Calculated properties

1. Na2ZrGe2O7 (P-1): r2SCAN meta-GGA mean phonon frequency ⟨ω⟩ for Na atoms 170 cm⁻¹, mean phonon frequency ⟨ω⟩ for Zr atoms 230 cm⁻¹, mean phonon frequency ⟨ω⟩ for Ge atoms 304 cm⁻¹, mean phonon frequency ⟨ω⟩ for O atoms 446 cm⁻¹
2. strontium hydride iodide (P4/nmm): r²SCAN+rVV10 mean phonon frequency ⟨ω⟩ for Sr atoms 111 cm⁻¹, mean phonon frequency ⟨ω⟩ for H atoms 839 cm⁻¹, mean phonon frequency ⟨ω⟩ for I atoms 74 cm⁻¹
3. dysprosium ruthenate (Fd-3m): r2SCAN meta-GGA mean phonon frequency ⟨ω⟩ for Dy atoms 124 cm⁻¹, mean phonon frequency ⟨ω⟩ for Ru atoms 246 cm⁻¹, mean phonon frequency ⟨ω⟩ for O atoms 443 cm⁻¹
4. thallium(I) orthovanadate (Imm2): r2SCAN meta-GGA mean phonon frequency ⟨ω⟩ for Tl atoms 52 cm⁻¹, mean phonon frequency ⟨ω⟩ for V atoms 402 cm⁻¹, mean phonon frequency ⟨ω⟩ for O atoms 357 cm⁻¹
5. Mg6HfS8 (Fm-3m): r2SCAN meta-GGA mean phonon frequency ⟨ω⟩ for Mg atoms 216 cm⁻¹, mean phonon frequency ⟨ω⟩ for Hf atoms 107 cm⁻¹, mean phonon frequency ⟨ω⟩ for S atoms 239 cm⁻¹
6. HfCuSiAs (P4/nmm): r2SCAN meta-GGA mean phonon frequency ⟨ω⟩ for Hf atoms 128 cm⁻¹, mean phonon frequency ⟨ω⟩ for Cu atoms 139 cm⁻¹, mean phonon frequency ⟨ω⟩ for Si atoms 293 cm⁻¹, mean phonon frequency ⟨ω⟩ for As atoms 190 cm⁻¹
7. SrMgSn(PO4)2 (P-1): r2SCAN meta-GGA mean phonon frequency ⟨ω⟩ for Sr atoms 125 cm⁻¹, mean phonon frequency ⟨ω⟩ for Mg atoms 340 cm⁻¹, mean phonon frequency ⟨ω⟩ for Sn atoms 127 cm⁻¹, mean phonon frequency ⟨ω⟩ for P atoms 637 cm⁻¹, mean phonon frequency ⟨ω⟩ for O atoms 490 cm⁻¹
8. CaAl2Si2O8 (P-3c1): r2SCAN meta-GGA mean phonon frequency ⟨ω⟩ for Ca atoms 195 cm⁻¹, mean phonon frequency ⟨ω⟩ for Al atoms 489 cm⁻¹, mean phonon frequency ⟨ω⟩ for Si atoms 602 cm⁻¹, mean phonon frequency ⟨ω⟩ for O atoms 517 cm⁻¹
9. OsAl2 (I4/mmm): r2SCAN meta-GGA mean phonon frequency ⟨ω⟩ for Os atoms 153 cm⁻¹, mean phonon frequency ⟨ω⟩ for Al atoms 331 cm⁻¹
10. ScSeS (P-1): r2SCAN meta-GGA mean phonon frequency ⟨ω⟩ for Sc atoms 192 cm⁻¹, mean phonon frequency ⟨ω⟩ for Se atoms 132 cm⁻¹, mean phonon frequency ⟨ω⟩ for S atoms 242 cm⁻¹
11. Sr3Ge2O7 (I4/mmm): r2SCAN meta-GGA mean phonon frequency ⟨ω⟩ for Sr atoms 154 cm⁻¹, mean phonon frequency ⟨ω⟩ for Ge atoms 274 cm⁻¹, mean phonon frequency ⟨ω⟩ for O atoms 407 cm⁻¹
12. LiCaVF6 (P312): r²SCAN+U mean phonon frequency ⟨ω⟩ for Li atoms 346 cm⁻¹, mean phonon frequency ⟨ω⟩ for Ca atoms 223 cm⁻¹, mean phonon frequency ⟨ω⟩ for V atoms 327 cm⁻¹, mean phonon frequency ⟨ω⟩ for F atoms 281 cm⁻¹
13. LaTaON2 (Pmc21): r2SCAN meta-GGA mean phonon frequency ⟨ω⟩ for La atoms 119 cm⁻¹, mean phonon frequency ⟨ω⟩ for Ta atoms 170 cm⁻¹, mean phonon frequency ⟨ω⟩ for O atoms 408 cm⁻¹, mean phonon frequency ⟨ω⟩ for N atoms 468 cm⁻¹
14. BaMgAsF (P4/nmm): r2SCAN meta-GGA mean phonon frequency ⟨ω⟩ for Ba atoms 93 cm⁻¹, mean phonon frequency ⟨ω⟩ for Mg atoms 247 cm⁻¹, mean phonon frequency ⟨ω⟩ for As atoms 140 cm⁻¹, mean phonon frequency ⟨ω⟩ for F atoms 220 cm⁻¹
15. C15 HfCo2 (Fd-3m): r2SCAN meta-GGA mean phonon frequency ⟨ω⟩ for Hf atoms 110 cm⁻¹, mean phonon frequency ⟨ω⟩ for Co atoms 216 cm⁻¹
16. molybdomenite (lead selenite): r²SCAN+rVV10 mean phonon frequency ⟨ω⟩ for Pb atoms 67 cm⁻¹, mean phonon frequency ⟨ω⟩ for Se atoms 251 cm⁻¹, mean phonon frequency ⟨ω⟩ for O atoms 384 cm⁻¹
17. Ag2SnSe2S (Cmc21): r²SCAN+rVV10 average phonon frequency ⟨ω⟩ 133 cm⁻¹, θD (from mean phonon frequency) 254 K, maximum phonon gap width Δω_max 31 cm⁻¹, zero-point vibrational energy 24.7 meV atom⁻¹, specific heat capacity at constant volume cV (T = 298 K) 0.272 J/(g K)
18. Na2LiAlF6 (P21/c): r2SCAN meta-GGA mean phonon frequency ⟨ω⟩ for Na atoms 184 cm⁻¹, mean phonon frequency ⟨ω⟩ for Li atoms 349 cm⁻¹, mean phonon frequency ⟨ω⟩ for Al atoms 472 cm⁻¹, mean phonon frequency ⟨ω⟩ for F atoms 311 cm⁻¹
19. Cu2FeSiSe4 (I-42m): r2SCAN meta-GGA mean phonon frequency ⟨ω⟩ for Cu atoms 124 cm⁻¹, mean phonon frequency ⟨ω⟩ for Fe atoms 166 cm⁻¹, mean phonon frequency ⟨ω⟩ for Si atoms 344 cm⁻¹, mean phonon frequency ⟨ω⟩ for Se atoms 161 cm⁻¹
20. BaCaTe2 (R-3m): r²SCAN+rVV10 mean phonon frequency ⟨ω⟩ for Ba atoms 85 cm⁻¹, mean phonon frequency ⟨ω⟩ for Ca atoms 149 cm⁻¹, mean phonon frequency ⟨ω⟩ for Te atoms 88 cm⁻¹
21. ScFe6Ge4 (R-3m): r2SCAN meta-GGA mean phonon frequency ⟨ω⟩ for Sc atoms 213 cm⁻¹, mean phonon frequency ⟨ω⟩ for Fe atoms 198 cm⁻¹, mean phonon frequency ⟨ω⟩ for Ge atoms 175 cm⁻¹
22. Ag2BeSnTe4 (I-42m): r²SCAN+rVV10 average phonon frequency ⟨ω⟩ 138 cm⁻¹, θD (from mean phonon frequency) 266 K, maximum phonon gap width Δω_max 192 cm⁻¹, zero-point vibrational energy 25.8 meV atom⁻¹, specific heat capacity at constant volume cV (T = 298 K) 0.221 J/(g K)
23. LiPdGaF6 (P-31c): r2SCAN meta-GGA mean phonon frequency ⟨ω⟩ for Li atoms 372 cm⁻¹, mean phonon frequency ⟨ω⟩ for Pd atoms 160 cm⁻¹, mean phonon frequency ⟨ω⟩ for Ga atoms 257 cm⁻¹, mean phonon frequency ⟨ω⟩ for F atoms 312 cm⁻¹
24. Ag2ZrTeO6 (R-3): r2SCAN meta-GGA mean phonon frequency ⟨ω⟩ for Ag atoms 92 cm⁻¹, mean phonon frequency ⟨ω⟩ for Zr atoms 209 cm⁻¹, mean phonon frequency ⟨ω⟩ for Te atoms 259 cm⁻¹, mean phonon frequency ⟨ω⟩ for O atoms 413 cm⁻¹